Simulation summary

compound & symmetry & case & method & remark & E$_{f}$ [eV] \\
\hline
Sr2Fe3O3Se2 & Pbam & neutral Fe vacancy, site 2a at 0 0 0, Fe-rich & r2SCAN & - & -0.01 \\
SrRh$_{6}$SbAs$_{3}$ & P-6m2 & neutral Sr self-interstitial, 33-atom cell, chemical potentials of the pure elements & mBEEF & doubtful: it includes the strain energy of another functional's geometry & 6.26 \\